Q: What does r2SCAN give for CuSn with 2/10 substitution of Cu atoms by Pd?
A: The volume change on forming from the elements is -4.77 %, the heat of formation is -0.160 eV/atom and the energy above competing phases is -0.0025 eV/atom.

Task: estimate the r2SCAN result for Cu₁₀Sn₃ with Zn substituted for 4 of the 20 Cu atoms and Ga for 1 of the 6 Sn atoms.
Answer: volume change on forming from the elements -7.72 %, heat of formation 0.000173 eV/atom and energy above competing phases 0.068 eV/atom